1. BaAlGe (P-6m2): PBE cell volume V (Z = 1) 86.62 Å³